DFT results

Formula	Symmetry	Method	Remark	Mixing energy relative to MgCN2 and BaCN2 in the R-3m structure [meV/atom]
Ba3C4MgN8	R-3m	PET-OMAD-S (machine-learned potential)	doubtful: the cell and its end members may not have kept one structure	67.78